DFT results

| Crystal | Symmetry | Case | Functional | Remark | Result |
|---|---|---|---|---|---|
| C23H12OS2 | C2 | - | r²SCAN+rVV10 | - | electron density-of-states effective mass 5.1 m_0; effective DOS N$_c$ (T = 300 K) 2.8e+20 cm^-3; CB1–CB2 separation 0.00 eV; hole effective mass m$_h$* 13 m_0; effective hole mass for density of states calculations 12 m_0; hole effective density of states (Nv) at 300 K 9.8e+20 cm^-3 |
| Ag$_2$CaSiS$_4$ | I222 | - | r²SCAN | - | high-frequency relative permittivity 5.95; ionic contribution to the dielectric constant 8.42; index of refraction 2.44; birefringence 0.235; reflectivity below the band gap 0.175; optical polarizability 25.2 Å³ per formula unit |
| Pd$_3$Sr$_2$Si | R-3m | - | r²SCAN | - | average Sr Bader charge 1.30 e; average Pd Bader charge -0.77 e; average Si Bader charge -0.31 e |
| La$_3$ONSe$_2$ | C2/m | electrons | r²SCAN with spin–orbit coupling | - | thermopower at 300 K for a doping level of 1e+18 cm⁻³ -510 μV K⁻¹; thermopower at 300 K for a doping level of 1e+19 cm⁻³ -314 μV K⁻¹; thermopower at 300 K for a doping level of 1e+20 cm⁻³ -145 μV K⁻¹; thermopower at 300 K for a doping level of 1e+21 cm⁻³ -65 μV K⁻¹ |
| Sm3RuO7 | Amm2 | - | r²SCAN | - | b-axis hole effective mass 7.1 m_0; hole effective mass along the c axis 11 m_0 |
| LaSiO3F | P-62c | - | r²SCAN | - | largest component of the Pockels tensor 1.89 pm/V; maximum n³r 10.4 pm/V; largest n³r divided by the dielectric constant along the field 0.86 pm/V |
| amorphous O-La-Hf (18.2 at.% La and 18.2 at.% Hf, balance O) | - | - | r²SCAN+rVV10 | a learned potential made the glass | κ$_{min}$ (Cahill-Pohl, 300 K) 0.78 W/m-K; high-temperature minimum thermal conductivity (Cahill model) 0.85 W/m-K; longitudinal acoustic velocity 4.54 km/s; shear wave velocity 2.31 km/s |
| (0001)-oriented hexagonal HoCo3Cu2 surface | P6/mmm, no. 191 | top layer HoCu2, then 3 Co | r²SCAN | - | WF 4.3 eV |
| BiNi2FeO6 | R3 | - | r²SCAN+U and HSE06 | - | high-frequency relative permittivity 5.78; ionic contribution to the dielectric constant 8.90; index of refraction 2.41; birefringence 0.052; reflectivity below the band gap 0.170; optical polarizability 16.1 Å³ per formula unit |
| Sn$_4$Au$_3$AgLa$_2$ | P-4m2 | - | r²SCAN | - | unscreened plasma energy of the conduction electrons 4.10 eV; smallest eigenvalue of the unscreened plasma frequency tensor 3.21 eV; lowest plasmon excitation energy 12.09 eV; plasmonic FOM (−Re ε/Im ε) at 633 nm 0.00; solar absorptance α$_s$ (opaque) 42 %; visible light transmission (VLT) through a 10 nm film 22 % |
| amorphous O-La-Al (20 at.% La and 20 at.% Al, balance O) | - | Ga on the La site (Ga$_{La}$), mean over sites, Fermi level at the valence band's top, against α-Ga and double hcp La | r²SCAN | the same calculation in HSE06 failed its lab check; a learned potential made the glass | E$_{form}$ for charge state +1 4.76 eV; E$_{form}$ for charge state 0 4.95 eV; E$_{form}$ for charge state -1 8.37 eV; E$_{form}$ for charge state -2 11.15 eV |
| Mn$_2$Rb$_3$Cl$_7$ | I4/mmm | (101) surface plane, terminated by a half layer of Rb, with Cl, Rb and Cl beneath | r²SCAN+U+rVV10 | - | lowest empty surface level below the bottom of the conduction band 0.16 eV; azimuthally averaged tensile surface stress 0.2 N/m |
| InRu$_2$Nb | Fm-3m | - | PBEsol+DMFT | - | largest screened d-shell local moment in the paramagnetic phase 0.000 Bohr magnetons; maximum instantaneous local moment of a d shell 1.650 Bohr magnetons |
| ZnMgSe$_2$ | Pmn2$_1$ | N on the Se site (N$_{Se}$), Wyck. 2a, frac. coords. 0 0.87 0.24, most defect-favoring growth limit | r²SCAN+rVV10 with HSE06 band edges | further charges may be stable | formation energy (E$_F$ = E$_g$/2) 1.47 eV |
| OsSr$_2$K$_3$O$_6$ | C2/m | - | r²SCAN | - | number of electrons in occupied 3p states per K atom 5.9; occupied K 3p band centre relative to the VBM -13.99 eV; number of electrons in occupied 5d states per Os atom 5.3; occupied Os 5d band centre relative to the VBM -3.99 eV; number of electrons in occupied 2p states per O atom 5.2; occupied O 2p band centre relative to the VBM -2.89 eV |
| Chevrel phase Mo$_6$CdS$_8$ | - | - | r²SCAN | - | average volume per atom 18 Å^3/atom |